Q: What does r2SCAN+rVV10 with HSE06 band edges give for Cu(i) in Te (R-3, rhombohedral) (remark: further charges may be stable)?
A: The emission bandwidth at 300 K for electron capture by a center of charge 0 is 0.22 eV.

Task: estimate the r2SCAN with HSE06 band edges result for Ti(Al) in wurtzite AlN (P6_3mc, hexagonal).
Answer: 300 K emission peak width (FWHM) for capture of a VBM hole by the 0 charge state 0.64 eV

Q: What does HSE06 hybrid DFT give for B(C) in 8H-SiC (P6_3mc, hexagonal) (Wyckoff position 2b at (1/3, 2/3, 0.22))?
A: The emission bandwidth at 300 K for electron capture by a center of charge 0 is 0.51 eV.

Q: What does r2SCAN with HSE06 band edges give for V(Ge) in Be2Ge2As3P (C2, monoclinic) (remark: further charges may be stable)?
A: The emission bandwidth at 300 K for electron capture by a center of charge +1 is 0.34 eV.

Task: estimate the r2SCAN with HSE06 band edges result for V(O) in Bi3Al5O12 (Ia-3d, cubic) (remark: further charges may be stable).
Answer: 300 K emission peak width (FWHM) for capture of a VBM hole by the 0 charge state 0.62 eV

Task: estimate the r2SCAN with HSE06 band edges result for V(S) in La3MgAlS7 (P6_3, hexagonal) (6c site (0.1, 0.58, 0.27)).
Answer: 300 K emission peak width (FWHM) for capture of a VBM hole by the 0 charge state 0.51 eV

Q: What does r2SCAN with HSE06 band edges give for P on Si's site in Cu2CdSiTe2S2 (Fmm2)?
A: The 300 K emission peak width (FWHM) for capture of a VBM hole by the 0 charge state is 0.33 eV.

Q: What does r2SCAN with HSE06 band edges give for Hf on Ca's site in Ca6HfO8 (Fm-3m)?
A: The 300 K emission peak width (FWHM) for capture of a VBM hole by the +1 charge state is 0.57 eV.

Task: estimate the r2SCAN with HSE06 band edges result for Ni(Sb) in lapieite (CuNiSbS3) (remark: further charges may be stable).
Answer: emission bandwidth at 300 K for electron capture by a center of charge 0 0.27 eV

Q: What does r2SCAN with HSE06 band edges give for Cl(O) in TeO2 (Fdd2, orthorhombic)?
A: The 300 K emission peak width (FWHM) for capture of a VBM hole by the 0 charge state is 0.67 eV.

Q: What does r2SCAN with HSE06 band edges give for Cr(Ga) in La3GaO6 (Cmc2_1, orthorhombic)?
A: The 300 K emission peak width (FWHM) for capture of a VBM hole by the 0 charge state is 0.74 eV.

Task: estimate the r2SCAN with HSE06 band edges result for Mo(Er) in ErMoO4F (P2_1/c, monoclinic) (remark: further charges may be stable).
Answer: emission bandwidth at 300 K for electron capture by a center of charge +2 0.62 eV

Q: What does r2SCAN with HSE06 band edges give for P(S) in marcasite FeS2 (remark: further charges may be stable)?
A: The emission bandwidth at 300 K for electron capture by a center of charge 0 is 0.32 eV.

Task: estimate the r2SCAN+rVV10 with HSE06 band edges result for Zr(Sc) in ScInS3 (Cmc2_1, orthorhombic).
Answer: 300 K emission peak width (FWHM) for capture of a VBM hole by the 0 charge state 0.28 eV

Q: What does r2SCAN with HSE06 band edges give for Ge(P) in BaP8 (P-1, triclinic) (lattice site 2i, frac. coords [0.1, 0.73, 0.96])?
A: The emission bandwidth at 300 K for electron capture by a center of charge 0 is 0.24 eV.

Q: What does HSE06 hybrid DFT give for Al(Si) in ordered Ge0.75Si0.25O2 (P3_221, trigonal) (remark: further charges may be stable)?
A: The emission bandwidth at 300 K for electron capture by a center of charge 0 is 0.75 eV.

Task: estimate the r2SCAN with HSE06 band edges result for Zr(Lu) in Lu2ZrO5 (Cmcm, orthorhombic) (remark: further charges may be stable).
Answer: 300 K emission peak width (FWHM) for capture of a VBM hole by the 0 charge state 0.70 eV

Q: What does r2SCAN+rVV10 with HSE06 band edges give for C on Sb's site in anti-Ruddlesden-Popper Ca4Sb2O (I4/mmm)?
A: The emission bandwidth at 300 K for electron capture by a center of charge 0 is 0.35 eV.

Q: What does r2SCAN with HSE06 band edges give for F(i) in fluorite-type BaF2 (remark: further charges may be stable)?
A: The emission bandwidth at 300 K for electron capture by a center of charge 0 is 0.64 eV.

Q: What does r2SCAN+rVV10 with HSE06 band edges give for Cl(S) in PtS2 (R-3m, rhombohedral)?
A: The 300 K emission peak width (FWHM) for capture of a VBM hole by the 0 charge state is 0.36 eV.

Task: estimate the r2SCAN+rVV10 with HSE06 band edges result for N(O) in C12H16CaK2N12O16 (C2/m, monoclinic) (on the 8j site with fractional coordinates 0.2, 0.15, 0.68).
Answer: emission bandwidth at 300 K for electron capture by a center of charge 0 1.18 eV

Task: estimate the r2SCAN with HSE06 band edges result for K(Ba) in Ba2InGaO5 (Imma, orthorhombic) (remark: further charges may be stable).
Answer: emission bandwidth at 300 K for electron capture by a center of charge 0 0.54 eV

Task: estimate the r2SCAN+rVV10 with HSE06 band edges result for a vanadium-for-In substitution in Sr3In2P4 (Pnnm, orthorhombic).
Answer: emission bandwidth at 300 K for electron capture by a center of charge +1 0.34 eV

Q: What does r2SCAN with HSE06 band edges give for Ta(Si) in Sr3Ta6Si4O26 (P-62m, hexagonal) (remark: further charges may be stable)?
A: The 300 K emission peak width (FWHM) for capture of a VBM hole by the 0 charge state is 0.85 eV.